Simulation summary

## LiCm2OsO6 in P21/c
r²SCAN results
nearest-neighbour Os–O distance: 1.97 Å
nearest-neighbour Li–O distance: 2.05 Å
shortest Cm–O bond length: 2.32 Å

## Ba2CmO4 in Pbam
r²SCAN results
distance to the convex hull: 20 meV/atom
atomisation energy per atom: 5.70 eV per atom
density ρ: 7.58 g/cm³
net magnetic moment: 0.00 μB per formula unit
formation energy with SOC: -2.984 eV per atom

## Cu4AlGaS6 in Cm, +2.4% biaxial strain in the (001) plane
HSE06 results
calculated band gap: 0.00 eV

## Ca2AgBiS4 in Fmm2, interstitial H
r2SCAN with HSE06 band edges results
(+1/0) CTL above the VBM: 1.31 eV
(+1/0) CTL below the CBM: 0.00 eV

## orthorhombic-I HfO2 in Pbca, at 300 K
r²SCAN results
κL: 15 W m-1 K-1
isotopically pure lattice thermal conductivity: 15 W m-1 K-1
κL at 100 nm grain size: 8.3 W m-1 K-1
phonon thermal diffusivity: 5.2 mm²/s
heat capacity at constant volume (Cv): 2.83 MJ/(m³ K)
heat-capacity-weighted phonon–phonon linewidth in per cent of frequency: 1.4
observed: HfO2 (phase not stated): thermal conductivity 1.73 W/(m K) (ceramic)

## SrGa2GeO6 in C2/c
r²SCAN results
enthalpy of formation: -2.23 eV per atom

## MoFeBe in Imma
r²SCAN results
density ρ: 7.74 g/cm³
formation energy ΔEcp relative to the most competing phases: 79 meV/atom
atomisation energy per atom: 4.79 eV per atom
Fermi-level density of states: 0.51 per eV per atom

## Cs2VI5Cl in Cm
r2SCAN+U+rVV10 results
average Bader volume of Cs: 37.8 Å^3
average Bader volume of V: 10.8 Å^3
average Bader volume of I: 46.1 Å^3
average Bader volume of Cl: 33.8 Å^3